| Formula | Symmetry | Functional | Result |
|---|---|---|---|
| Rb₃Cu₅O₄ | P2₁/c | r2SCAN | average Bader charge of Rb 0.82 e; average Bader charge of Cu 0.45 e; average Bader charge of O -1.18 e |
| CaLaPd₄Ge₂ | P6̄m2 | r2SCAN | average Bader charge of Ca 1.43 e; average Bader charge of La 1.61 e; average Bader charge of Pd -0.71 e; average Bader charge of Ge -0.10 e |
| heidornite (Na₂Ca₃B₅O₈(SO₄)₂(OH)₂Cl) | - | r2SCAN | average Bader charge of O -1.53 e |
| Sr₃Mg₇Ge₄ | C2/m | r2SCAN | average Bader charge of Sr 1.30 e; average Bader charge of Mg 1.08 e; average Bader charge of Ge -2.86 e |